DFT results

crystal; space group; case; method; remark; result
Ir3Si4; Pnma; dilute Cu solute; r²SCAN; it replaces Si; "dissolution energy at saturation -0.14 eV; ΔV -1.1 Å³ per solute atom"
Sc3CoGa5; P-62m; dilute Au solute; r²SCAN; it replaces Co; "dissolution energy at saturation -0.57 eV; ΔV 9.5 Å³ per solute atom"
D022 TiAl3; I4/mmm; dilute Co solute; r²SCAN; it replaces Ti; "dissolution energy at saturation 1.24 eV; ΔV -7.2 Å³ per solute atom; impurity magnetic moment 1.3 Bohr magnetons"
orthorhombic SiTi; Cmcm; As at infinite dilution; r²SCAN; it replaces Si; "dissolution energy at saturation 0.88 eV; ΔV 1.9 Å³ per solute atom"
NiAs-type BiPt; -; Mn at infinite dilution; r²SCAN; it replaces Bi; "dissolution energy at saturation 0.85 eV; ΔV -9.8 Å³ per solute atom; impurity magnetic moment 4.4 Bohr magnetons"
orthorhombic Co2Si; Pnma; Al at infinite dilution; r²SCAN; it replaces Si; "dissolution energy at saturation 0.72 eV; ΔV 2.2 Å³ per solute atom"
hexagonal Ge3Hf5; P63/mcm; Bi at infinite dilution; r²SCAN; it replaces Ge; "dissolution energy at saturation 0.88 eV; ΔV 10.8 Å³ per solute atom"
tetragonal AlFe2Mn; I4mm; Rh at infinite dilution; r²SCAN; it replaces Fe; "dissolution energy at saturation 0.67 eV; ΔV 3.6 Å³ per solute atom; impurity magnetic moment 0.3 Bohr magnetons"